Simulation summary

[r2SCAN+U] BiFe(BO3)2 (space group R-3): G-modulus = 67.6 GPa, modulus of elasticity = 178 GPa, Poisson's ratio ν = 0.31, mass density = 5.85 g cm⁻³, modulus of hydrostatic compression = 152 GPa, universal anisotropy index A^U = 1.3
[r2SCAN] Li4PdGeTe (space group R3m): G-modulus = 10 GPa, modulus of elasticity = 27 GPa
[r2SCAN] Pd3Pt2Zn (space group Cmmm): G-modulus = 61.5 GPa, modulus of elasticity = 168 GPa, Poisson's ratio ν = 0.36, mass density = 14.5 g cm⁻³, modulus of hydrostatic compression = 203 GPa, universal anisotropy index A^U = 0.74
[r2SCAN] Sr4PdGa3 (space group Pmm2): G-modulus = 17.3 GPa, modulus of elasticity = 44.3 GPa, Poisson's ratio ν = 0.28, mass density = 4.56 g cm⁻³, modulus of hydrostatic compression = 33.2 GPa, universal anisotropy index A^U = 0.66